Calculated properties

Q: What does r2SCAN give for Y4PdPSe2 [P2/m]?
A: The average Bader charge of Y is 1.76 e, the average Bader charge of Pd is -1.95 e, the average Bader charge of P is -2.05 e and the average Bader charge of Se is -1.53 e.

Task: estimate the r2SCAN result for VBe12 [I4/mmm].
Answer: average Bader charge of V 0.84 e and average Bader charge of Be 1.04 e